DFT results

1. YZnGaGe (space group P$\bar{3}$m1, #164): DFT (r2SCAN) V/N 20 Å³ per atom
2. orthorhombic silicon phosphide (space group Cmc2$_1$, #36), Ge$_{\mathrm{P}}$, 4a position (0, 0.0, 0.64), optimal growth conditions for forming this defect: r2SCAN+rVV10 with HSE06 band edges defect formation energy ΔH$_D$,q (q = +1, E$_F$ = E$_V$) 1.80 eV, defect formation energy ΔH$_D$,q (q = 0, E$_F$ = E$_V$) 1.41 eV, defect formation energy ΔH$_D$,q (q = -1, E$_F$ = E$_V$) 1.94 eV
3. CsGaSe$_2$-mC16: an optimally tuned hybrid (PBE-based, with a spin-orbit correction) computed difference between the minimum direct gap and the fundamental gap with the optimally tuned hybrid functional 0.03 eV
4. α-yttrium fluorosulfide, at a temperature of 300 K: DFT (r2SCAN) median mean free path of heat-carrying phonons 12 nm, thermal-conductivity-weighted median phonon group velocity 3.3 km/s, median relaxation time of heat-carrying phonons 3.6 ps
5. CaAuInAl (space group Amm2, #38): DFT (r2SCAN) formation enthalpy -0.6 eV per atom
6. ScCu$_2$ (space group P6/mmm, #191), using the ScZn$_2$ cell parameters: hybrid DFT (HSE06) mean density of states in a window of roughly ±0.2 eV centred on E$_F$ 0.571 states/eV per atom, ⟨v$_F$⟩ 5.557 10⁵ m/s
7. Zr3Ti2Ge3 (space group P63/mcm): DFT (r2SCAN) density of states at the Fermi level 0.46 per eV per atom
8. KNa$_2$Sb (space group Fm$\bar{3}$m, #225): r2SCAN+rVV10 rate of change of the band gap with pressure 207 meV/GPa, computed band gap volume deformation potential -4.61 eV, computed volume deformation potential of the minimum direct band gap -4.61 eV, hydrostatic bulk modulus 22.3 GPa
9. Gd5Y11O24 (space group P1): DFT (r2SCAN) K$_0$ 146 GPa
10. Ba$_3$SrPb$_2$S$_8$ (space group C2, #5): PET-OMat-S (machine-learned potential) (remark: without LO-TO splitting) highest optical phonon frequency at Γ 292 cm^-1
11. Rb$_2$AgCdCl$_5$ (space group Cmc2$_1$, #36): r2SCAN+rVV10 E_above_hull 25 meV per atom, cohesive energy of the solid 3.07 eV per atom, density 3.84 g/cm^3
12. Sr$_4$RuO$_6$ (space group R$\bar{3}$c, #167): DFT (r2SCAN) K$_0$ 106 GPa
13. tetragonal dimanganese antimonide: revPBE+D3 spin moment of manganese 3.18 Bohr magnetons; vs expt.: ordered moment 2.13 μB (Cu2Sb type, for Mn, Mn I site)
14. Ag$_3$BiO$_3$ (space group I4$_1$, #80), Ag$_{\mathrm{i}}$: DD-RSH-CAM (remark: further charges may be stable) ε(1+/1-) − E$_v$ 2.45 eV, E$_c$ − ε(1+/1-) 0.52 eV
15. La2AgIn2 (space group C2/m): DFT (r2SCAN) V$_{zz}$(Ag) 6.46 ×10²¹ V/m², Ag quadrupolar asymmetry parameter η$_Q$ 0.18
16. XeIF$_7$(001) covered by Au(111), lattice match 2: r2SCAN+rVV10 (remark: this method failed a lab check: work of separation) work of separation W$_{sep}$ 0.134 J m-2